Formula & Space group & Case & Functional & Remark & Result \\
\hline
AgHgBrF2 & P2_1/m & - & r2SCAN+rVV10 & - & conduction-band effective mass 0.34 m_0 \\
BaLaON & Pca2_1 & at 600 K & r2SCAN & - & median v_g of heat-carrying phonons along the κ_max direction 1.9 km s⁻¹; median τ_ph (heat carriers, highest-κ direction) 3.7 ps \\
Ni3Au2Al2 & R-3m & - & r2SCAN & - & electronic density of states at the Fermi level N(E_F) 0.49 per eV per atom \\
PbCrSeO6 & C2 & - & HSE06 & - & calculated E_g 2.0 eV \\
hilgardite-1A (Ca2B5O9Cl·H2O) & P1 & - & r2SCAN & signs depend on the cell's orientation & electronic part of the linear electro-optic coefficient r51 -0.42 pm/V; electronic part of the linear electro-optic coefficient r61 0.16 pm/V; electronic part of the linear electro-optic coefficient r13 -0.40 pm/V; electronic part of the linear electro-optic coefficient r42 -0.18 pm/V; electronic part of the linear electro-optic coefficient r11 -0.34 pm/V; electronic part of the linear electro-optic coefficient r23 -0.17 pm/V \\
Sn(IO3)4 & P-1 & Al on Sn's site & r2SCAN+rVV10 with HSE06 band edges & - & spectral width of the emission at room temperature (e⁻ capture, initial q = 0) 0.69 eV \\
La2NiZnSi2 & Pmm2 & - & PET-OMat-S (machine-learned potential) & - & softest optical mode frequency at q = 0 (negative if unstable) 76.94 1/cm \\
ordered In0.75Al0.25N & Cm & - & HSE06 & - & magnetization M 0.0 μ_B/atom \\
CaMn(BO3)2 & R-3 & - & r2SCAN+U & - & elastic stiffness C11 320 GPa; elastic stiffness C12 88.7 GPa; elastic stiffness C13 83.1 GPa; elastic stiffness C33 155 GPa; elastic stiffness C44 52.1 GPa; elastic stiffness C14 22.9 GPa \\
delafossite PtCoO2(01-12)/wurtz-stannite Cu2HgSiSe4(010) interface & - & - & r2SCAN+rVV10 with HSE06 band edges & this method failed a lab check: a barrier's change between two metals on one substrate & Schottky barrier height for electrons 0.118 eV; Schottky barrier height for holes 0.922 eV \\
LaPdAs(10-12) surface & P6_3/mmc & top layer PdAs, then 2 La & r2SCAN & - & direction-averaged surface stress (tensile positive) 0.8 N/m \\
MgFe6Ge6 & P6/mmm & neutral Fe-on-Ge antisite (site 2 of 3), 39-atom cell & HSE06 & - & density of states within about 0.4 eV of the Fermi energy 0.329 states/eV per atom; DOS spin polarization near E_F -27.84 %; net magnetic moment of the simulation cell (spin only) 50.48 μ_B; highest spin moment of any atom 3.356 μ_B \\